r2SCAN+U run on K5Co2Fe3O10 in P4 finished: density = 3.63 g cm⁻³, energy above the lowest-energy combination of other phases = 60 meV/atom
r²SCAN run on Ac2BiTe in I41/amd finished: volume = 39 Å^3/atom
GGA-PBE run on LaScSe3 in Pnma finished: magnetization M = 0.0 μB/atom
r2SCAN+rVV10 run on Rb5TeCl3 in P4/nmm finished: magnetization M = 0.0 μB/atom